Compound & Symmetry & Method & Total spin moment [μB/formula unit] \\
\hline
CsSnF5 & Cm & r²SCAN & 0.00 \\